First-principles data

compound  space group  functional  volume [Å^3/atom]
SrZrBr6  C2/m  r2SCAN+rVV10  33.8